{"formula": "Ta₃SBr₇", "sg": "Cm", "case": "O_Br defect, 4b site (0.18, 0.25, 0.27)", "xc": "r2SCAN+rVV10 with HSE06 band edges", "emission bandwidth at room temperature for hole capture by a center of charge -1 [eV]": 0.31}